When NaNbS₃ (No. 148) is calculated with DD-RSH-CAM, the theoretical band gap is 2.31 eV.

We ran DFT-r2SCAN on Ni(IO3)2 (P3) and found that its mean atomic volume is 14.2 Å^3/atom.

When Zn₃Fe₂O₇ (No. 36) is calculated with DFT-r2SCAN, the mean combined spin moment of each Fe atom and the polarization it induces is 3.83 μB.

When Ba₄Y₃F₁₇ (No. 1) is calculated with r2SCAN with spin–orbit coupling, the valence-band spin splitting Δ_v is 0.00 meV and the CB spin splitting is 0.00 meV.

We ran OFR2 on SrPbMo₂O₈ (No. 82) (+1.6% uniaxial strain along [001], other dimensions held) and found that its strain-induced change in total energy is 0.948 meV/atom and its uniaxial normal stress (compression negative) is 1.552 GPa.

When RaPdI₆ (No. 166) is calculated with DFT-PBEsol, the second-order elastic constant C33 is 44.35 GPa, the second-order elastic constant C44 is 18.77 GPa, the Poisson's ratio ν_H in the Hill approximation is 0.301, the isotropic aggregate V_P is 2.302 km s⁻¹, the v_t (polycrystal) is 1.229 km s⁻¹ and the Debye temperature Θ_D from the average sound velocity is 122.6 K.

When Vac(Cl) in GaTeCl (No. 58) is calculated with r2SCAN+rVV10 with HSE06 band edges, the 0–0 transition energy for hole capture starting from charge state -1 is 1.61 eV, the reorganisation energy λ for hole capture by a centre of charge -1 is 0.71 eV, the average phonon energy for hole capture in charge state -1 is 14 meV, the lower bound on the electron–phonon coupling strength (Huang–Rhys S) for hole capture at defect charge -1 is 49.2, the classical barrier ΔE_b for non-radiative hole capture in the -1 charge state is 0.28 eV and the PL peak position for radiative hole capture by the -1 charge state is 0.90 eV.

We ran r2SCAN+rVV10 on C₁₆H₉CrMnO₇ (No. 2) and found that its mean Bader effective charge Q_B of Cr is 1.19 e, its mean Bader effective charge Q_B of Mn is 1.05 e, its mean Bader effective charge Q_B of H is 0.10 e, its mean Bader effective charge Q_B of C is 0.34 e and its mean Bader effective charge Q_B of O is -1.22 e.

When IrSb₂ (No. 225) is calculated with DFT-r2SCAN, the electron-phonon resistivity at 300 K is 18.2 μΩ-cm.

We ran r2SCAN+rVV10 on FrLiZnSe₂ (No. 119) and found that its Li–Se nearest-neighbor distance is 2.52 angstrom, its Zn–Se nearest-neighbor distance is 2.52 angstrom and its Fr–Se nearest-neighbor distance is 3.76 angstrom.

When copper(I) perrhenate (No. 13) is calculated with r2SCAN+U+rVV10, the formation energy is -1.50 eV atom⁻¹.

When the (100) facet of YZnGa₃ (No. 107) (10.4 Å film) is calculated with DFT-HSE06 (remark: doubtful: it includes the strain energy of another functional's geometry), the surface energy σ is 0.75 J/m2.